Computed values

| Formula | Symmetry | Case | Theory | Remark | Result |
|---|---|---|---|---|---|
| cubic CaFeO3 | Pm-3m, no. 221 | in the SrFeO3 lattice | PBEsol+DMFT | - | largest lasting moment of a d shell in the paramagnet 3.708 μB; largest instantaneous moment of a d shell 3.874 μB |
| LaY7Cr8Te8O48 | P-1, no. 2 | - | r²SCAN+U | - | formation energy -2.41 eV per atom |
| BaAcSbTe | R3m | - | r²SCAN+rVV10 | - | energy above hull 59 meV/atom; cohesive energy 4.59 eV/atom; density 6.20 g/cm³; formation energy with spin-orbit coupling -1.745 eV/atom |
| CeScS3 | Pnma | - | r²SCAN | - | nearest neighbours (Sc–S) 2.54 Å; nearest neighbours (Ce–S) 2.83 Å |
| AsF5 | P63/mmc | - | r²SCAN+rVV10 | - | electrons per atom (filled shells, As 4s) 0.6; band centre from the valence band top (filled shells, As 4s) -8.07 eV; electrons per atom (filled shells, As 4p) 0.9; band centre from the valence band top (filled shells, As 4p) -4.26 eV; electrons per atom (filled shells, F 2p) 5.5; band centre from the valence band top (filled shells, F 2p) -1.74 eV |
| Ba4LaIr3O12 | C2/m | - | r²SCAN | - | formation energy -2.19 eV per atom |
| SrLaCuTe3 | Cmcm, no. 63 | - | r²SCAN+rVV10 | elastically unstable | elastic constant (C11) 83.5 GPa; elastic constant (C12) 29.1 GPa; elastic constant (C13) 16.6 GPa; elastic constant (C22) 54.5 GPa; elastic constant (C23) 27.6 GPa; elastic constant (C33) 70.7 GPa |
| Mn2GaAl | Pmmm | - | r²SCAN | - | rms displacement along one axis at 298 K (Mn) 0.074 Å; rms displacement along one axis at 298 K (Ga) 0.074 Å; rms displacement along one axis at 298 K (Al) 0.074 Å |
| ordered In0.125Ga0.875N | Cm, no. 8 | electrons | HSE06+SOC | - | Seebeck coefficient at 600 K (doping 1e+18 per cm³) -370 μV/K; Seebeck coefficient at 600 K (doping 1e+19 per cm³) -184 μV/K; Seebeck coefficient at 600 K (doping 1e+20 per cm³) -57 μV/K |
| Nb3InBi5 | P6/mmm | - | r²SCAN+rVV10 | - | permittivity at 633 nm (ε1) 5.3; permittivity at 633 nm (ε2) 18 |
| Ga7AlSb8 | F-43m | Sb on Ga's site, site 4a at 0 0 0 | r²SCAN+rVV10 with HSE06 band edges | further charges may be stable | emission width at 300 K (electron capture at charge +2) 0.18 eV |
| NaAg2CuF6 | P21/c, no. 14 | - | r²SCAN+U | - | energy above hull 37 meV/atom; density 5.41 g/cm³ |